DFT results

With DFT-r2SCAN, we obtain for RuSnCaO6 (space group P-31c) (at 300 kelvin) (remark: metallic, and in good metals electrons carry most of the heat; the lattice part leaves out scattering by electrons, so may be too high) a lattice thermal conductivity (a) of 5.3 W/(m K), a lattice thermal conductivity (b) of 5.3 W/(m K) and a lattice thermal conductivity (c) of 2.8 W/(m K).

With r²SCAN+U, we obtain for V3CrZn2O8 (space group R-3) (at 600 kelvin) a lattice thermal conductivity of 11 W/(m K), an isotopically pure lattice thermal conductivity of 11 W/(m K), a lattice thermal conductivity in 100 nm grains of 6.7 W/(m K), a lattice thermal diffusivity of 3.0 mm²/s, an isochoric heat capacity of 3.62 MJ/(m³ K) and a heat capacity weighted anharmonic linewidth percent of frequency of 2.0.